crystal, space group, case, functional, r2SCAN superconducting transition temperature from isotropic Eliashberg theory including any spin-orbit correction [K], "anisotropic Migdal–Eliashberg critical temperature Tc (r²SCAN, SOC-corrected where applicable) [K]", "λep (r2SCAN, with any SOC correction)", "Allen-Dynes logarithmic average frequency ωln (r2SCAN, any SOC correction included) [meV]", "electronic heat capacity coefficient calculated with r2SCAN, after any correction for spin-orbit interaction [mJ/(mol K²)]", "clean-limit λL (r2SCAN, SOC-corrected where applicable) [nm]"
tetragonal SnLa2H, P4/nmm, spin-orbit: if heavy, "Eliashberg theory (on r2SCAN's linear response, with PBEsol's spin-orbit correction)", 0.7, 0.8, 0.48, 10.5, 11.50, 98